Simulation summary

DFT (r2SCAN) predicts that Sr2AgAu6Zn (space group C2/m) has an E_hull of 89 meV/atom, an atomisation energy per atom of 3.32 eV per atom, a density of states at the Fermi level of 0.35 per eV per atom, a bare electronic specific heat coefficient γ of 8.4 mJ/(mol K²), a D_calc of 10.79 g/cm3 and a formation energy with SOC of -0.470 eV per atom.
DFT (r2SCAN) gives Sc2Mn (space group I4/mmm) an E_hull of 49 meV/atom, an atomisation energy per atom of 3.78 eV per atom, a density of states at the Fermi level of 0.91 per eV per atom, a bare electronic specific heat coefficient γ of 6.42 mJ/(mol K²) and a D_calc of 3.74 g/cm3.
r2SCAN+U gives SrMnF5 (space group C2/c) a constant-volume heat capacity (Cv, 50 K) of 37.1 J/(mol K), a constant-volume heat capacity (Cv, 100 K) of 81.9 J/(mol K), a constant-volume heat capacity (Cv, 200 K) of 129.5 J/(mol K), a constant-volume heat capacity (Cv, 298 K) of 149.8 J/(mol K), a constant-volume heat capacity (Cv, 600 K) of 167.3 J/(mol K) and a constant-volume heat capacity (Cv, 1000 K) of 172.2 J/(mol K).
r2SCAN+rVV10 gives Sb3Te2S (space group P-3m1) an E_hull of 10 meV/atom, an atomisation energy per atom of 2.90 eV per atom, a density of states at the Fermi level of 0.003 per eV per atom, a bare electronic specific heat coefficient γ of 0.048 mJ/(mol K²), a D_calc of 5.96 g/cm3 and a formation energy with SOC of -0.143 eV per atom.
PBEsol+DMFT gives MnFe3C4 (space group Pmm2) a γ_el of 15.592 mJ/(mol K²).
DFT (r2SCAN) predicts that KTi6S8 (space group P-3) has an E_hull of 0.0 meV/atom, an atomisation energy per atom of 5.18 eV per atom, a density of states at the Fermi level of 0.44 per eV per atom, a bare electronic specific heat coefficient γ of 15.8 mJ/(mol K²) and a D_calc of 3.62 g/cm3.
DFT (r2SCAN) gives La6NiIr3 (space group P21/m) an E_hull of 41 meV/atom, an atomisation energy per atom of 5.56 eV per atom, a density of states at the Fermi level of 0.66 per eV per atom, a bare electronic specific heat coefficient γ of 15.6 mJ/(mol K²), a D_calc of 8.42 g/cm3 and a formation energy with SOC of -0.574 eV per atom.
DFT (r2SCAN) predicts that HfZrAg3 (space group P4/nmm) has an E_hull of 19 meV/atom, an atomisation energy per atom of 4.21 eV per atom, a density of states at the Fermi level of 0.29 per eV per atom, a bare electronic specific heat coefficient γ of 3.40 mJ/(mol K²), a D_calc of 10.34 g/cm3 and a formation energy with SOC of -0.077 eV per atom.
DFT (r2SCAN) predicts that Ba3Zn5In2O11 (space group F-43m) has a S_vib(50 K) of 50 J/(mol K), a S_vib(100 K) of 162 J/(mol K), a S_vib(200 K) of 368 J/(mol K), a S_vib(298 K) of 529 J/(mol K), a S_vib(600 K) of 861 J/(mol K) and a S_vib(1000 K) of 1119 J/(mol K).
DFT (r2SCAN) predicts that Ba2PdO2F2 (space group I4/mmm) has an E_hull of 66 meV/atom, an atomisation energy per atom of 5.00 eV per atom, a density of states at the Fermi level of 0.36 per eV per atom, a bare electronic specific heat coefficient γ of 5.88 mJ/(mol K²) and a D_calc of 6.18 g/cm3.
r2SCAN+rVV10 gives BaC2S2O6F6 (barium triflate) (space group C2/c) a constant-volume heat capacity (Cv, 50 K) of 87 J/(mol K), a constant-volume heat capacity (Cv, 100 K) of 146 J/(mol K), a constant-volume heat capacity (Cv, 200 K) of 221 J/(mol K), a constant-volume heat capacity (Cv, 298 K) of 272 J/(mol K), a constant-volume heat capacity (Cv, 600 K) of 357 J/(mol K) and a constant-volume heat capacity (Cv, 1000 K) of 396 J/(mol K).
DFT (r2SCAN) gives Pd (space group Im-3m) an E_hull of 54 meV/atom, an atomisation energy per atom of 4.05 eV per atom, a density of states at the Fermi level of 1.23 per eV per atom, a bare electronic specific heat coefficient γ of 2.91 mJ/(mol K²) and a D_calc of 11.75 g/cm3. Measurements on Pd (Fm-3m) find a cohesive energy of 376.6 kJ/mol (enthalpy of atomisation), a Sommerfeld coefficient of 9.42 mJ/(mol K²) (low-temperature calorimetry) and a density of 12.02 g/cm³ (at STP).
PBEsol+DMFT gives ZrMo3C4 (space group I4/mmm) a γ_el of 11.680 mJ/(mol K²).
DFT (r2SCAN) gives LaAg5 (space group P6/mmm) an E_hull of 36 meV/atom, an atomisation energy per atom of 3.21 eV per atom, a density of states at the Fermi level of 0.52 per eV per atom, a bare electronic specific heat coefficient γ of 7.38 mJ/(mol K²) and a D_calc of 8.84 g/cm3.
DFT (r2SCAN) gives SrIr2P2 (space group P3221) an equilibrium volume at 300 K of 18.74 Å3/atom, a density ρ at T = 300 K of 9.47 g/cm3, a static bulk modulus of 142 GPa, a bulk modulus at 0 K of 140 GPa, a bulk modulus at 300 K of 138 GPa and a heat capacity C_p at 300 K of 112.0 J/(mol K).
DFT (r2SCAN) gives Mn2CrVSe6 (space group R3) an E_hull of 49 meV/atom, an atomisation energy per atom of 3.79 eV per atom, a density of states at the Fermi level of 0.40 per eV per atom, a bare electronic specific heat coefficient γ of 9.4 mJ/(mol K²) and a D_calc of 5.55 g/cm3.